Computed values

At the DFT-r2SCAN level, TiNbIn (space group P63/mmc, no. 194) shows an intraband plasma frequency of 3.04 eV, a vF,rms of 3.69 ×10⁵ m/s, a ρλ of 21.0 ×10⁻¹⁶ Ω m², a minimum plasma frequency of 2.65 eV, a largest principal plasma frequency of 3.69 eV and a product of bulk resistivity and mean free path (ρ0λ) along the optimal axis of 13.9 ×10⁻¹⁶ Ω m².
At the DFT-r2SCAN level, Zn2Ga3Sn (space group Cmcm, no. 63) shows an intraband plasma frequency of 7.54 eV, a vF,rms of 11.1 ×10⁵ m/s, a ρλ of 10.1 ×10⁻¹⁶ Ω m², a minimum plasma frequency of 7.25 eV, a largest principal plasma frequency of 7.99 eV and a product of bulk resistivity and mean free path (ρ0λ) along the optimal axis of 9.14 ×10⁻¹⁶ Ω m².
At the r2SCAN+rVV10 level, BaYbAsBr (space group R3m) shows an intraband plasma frequency of 1.06 eV, a vF,rms of 1.48 ×10⁵ m/s, a ρλ of 122 ×10⁻¹⁶ Ω m², a minimum plasma frequency of 1.04 eV, a largest principal plasma frequency of 1.08 eV and a product of bulk resistivity and mean free path (ρ0λ) along the optimal axis of 113 ×10⁻¹⁶ Ω m².
According to DFT-r2SCAN, La4PtSn8 (space group Pmm2) has an intraband plasma frequency of 3.31 eV, a vF,rms of 5.85 ×10⁵ m/s, a ρλ of 27.8 ×10⁻¹⁶ Ω m², a minimum plasma frequency of 1.37 eV, a largest principal plasma frequency of 4.24 eV and a product of bulk resistivity and mean free path (ρ0λ) along the optimal axis of 17.6 ×10⁻¹⁶ Ω m².